LAK run on triphylite (LFP) (remark: other calculations of this phase find no net moment) finished: net magnetic moment = 4.00 μB/formula unit
PBEsol run on FePd6Cu2 (space group Fmmm, no. 69) finished: net magnetic moment = 4.55 μB/formula unit
r2SCAN run on Hf18Si19 (space group Pmmn, no. 59) finished: net magnetic moment = 0.00 μB/formula unit
r2SCAN run on Ca4CrN4 (space group P-1, no. 2) finished: net magnetic moment = 0.00 μB/formula unit